## Cs$_2$KOsO$_6$ (space group P1)
r2SCAN results
remark: the magnetic order is undecided
largest site-resolved magnetic moment: 0.79 μ_B
μ$_{0M}$: 0.05 T
energy of the lowest non-ferromagnetic order relative to the ferromagnetic state: 0.0 meV per magnetic atom